DFT results

| Crystal | Space group | Theory | Result |
|---|---|---|---|
| monoclinic Cs4CuP2Cl12 | C2/m | r2SCAN+rVV10 | electron effective mass 7.00 m_e |
| orthorhombic aluminum tantalate (AlTaO4) | Pbcn | GW (G0W0 from r2SCAN) | calculated bandgap energy 5.5 eV |
| HgSbI | C2/m | r2SCAN+rVV10 | electron effective mass for density of states calculations 1.7 m_e; effective density of states in the conduction band at 300 K 5.8e+19 cm⁻³; energy separation to the next conduction band 0.42 eV; m_h 0.41 m_e; density of states effective mass of holes 0.77 m_e; effective density of states at the valence band edge at 300 K 1.7e+19 cm⁻³ |
| tetragonal FrNaH2 | P4/nmm | DFT-r2SCAN | electron effective mass 0.45 m_e |